DFT results

r2SCAN+U+rVV10 gives Br4Cs2Cu [Pnma, no. 62] a principal EFG component Vzz at the Cu site of -14.1 ×10²¹ V/m², a Cu-site field-gradient asymmetry parameter of 0.14, an absolute value of eQV_zz/h at the copper nucleus of 75.0 MHz and a highest NQR transition frequency for Cu of 37.6 MHz. DFT-r2SCAN gives migration of the Ru_Ag–Va_Ag pair in Ag a migration energy (Em) for three-dimensional transport of 1.06 eV, a highest transition state energy for dopant hopping of 1.06 eV, a diffusion activation energy of 1.93 eV, a single-vacancy formation energy of 0.86 eV and a solute–vacancy binding energy Eb (Eb > 0 for attraction) of -0.01 eV. In the lab, Ag (Fm-3m) shows an activation energy of diffusion of 65.8 kcal/mol (for Ru, infinite dilution).